Simulation summary

[r²SCAN] YbCu2O2 (#141): net moment per formula unit = 0.00 μB
[r²SCAN] Ni3Hg2S2 (#199) (remark: the magnetic order is undecided): total moment μ_tot = 0.70 μB per formula unit